Formula  Symmetry  System  Functional  Remark  Result
monoclinic ordered Ge₀.₈Si₀.₂  #12  -  r2SCAN  -  volume per atom 22.2 A^3/atom
tetragonal PtSiTa₄  #124  -  r2SCAN  -  B_0 233 GPa
cubic Laves phase Pt₂Yb  -  -  r2SCAN  metallic, and in good metals electrons carry most of the heat  Pugh's ratio B/G 2.25; longitudinal wave speed c_L 3.92 km s⁻¹; v_t 2.07 km s⁻¹; mean sound velocity v_m 2.32 km s⁻¹; θ_D 261 K; κ_min 0.64 W/(m·K)
tetragonal B₂HfRu₂  #139  at 12 GPa  r2SCAN+SOC  -  volume per atom 11.5 A^3/atom